Q: What does r²SCAN+U give for Mo3ScZnO8 in Cc?
A: The number of electrons in occupied 3d states per Zn atom is 9.9, the Zn 3d-band center vs. VBM (occupied states) is -5.75 eV, the number of electrons in occupied 3d states per Sc atom is 1.1, the Sc 3d-band center vs. VBM (occupied states) is -4.43 eV, the number of electrons in occupied 4d states per Mo atom is 3.9 and the Mo 4d-band center vs. VBM (occupied states) is -3.48 eV.

Q: What does PET-OMat-S (machine-learned potential) give for Ir2Nb in I4/mmm?
A: The lowest zone-centre optic mode frequency (negative when imaginary) is 55.44 1/cm.

Q: What does r²SCAN + SOC give for conduction electrons in Ca2BaO3 in P-3m1?
A: The thermopower S with 1e+18 carriers/cm³ at room temperature is -542 μV/K, the thermopower S with 1e+19 carriers/cm³ at room temperature is -345 μV/K, the thermopower S with 1e+20 carriers/cm³ at room temperature is -162 μV/K and the thermopower S with 1e+21 carriers/cm³ at room temperature is -46 μV/K.

Task: estimate the HSE06 result for Ag2ScYSr2Se6 in Cm.
Answer: theoretical bandgap 1.31 eV

Q: What does LAK give for TaMoW2 in Fm-3m (on the lattice of TaNbW2)?
A: The density of states N(E) averaged over approximately EF ± 0.2 eV is 0.386 states/eV per atom.

Q: What does r²SCAN+U give for MnIn3O6 in R-3?
A: The electron mass m* in the basal (ab) plane is 0.43 mₑ and the effective electron mass in the c direction is 0.45 mₑ.

Task: estimate the r²SCAN result for Mn5Co6Ga in Cmmm.
Answer: Vzz(Ga) 0.27 ×10²¹ V/m², quadrupole asymmetry parameter for gallium 0.70, size of the Ga NMR quadrupolar coupling CQ 1.11 MHz and Ga NQR frequency ν_NQR (highest line) 0.596 MHz

Q: What does vdW-DF3-opt2 give for Ni3TeO6 in R3?
A: The vL is 6.59 km s⁻¹, the transverse sound velocity vt is 3.40 km s⁻¹ and the ΘD is 518 K.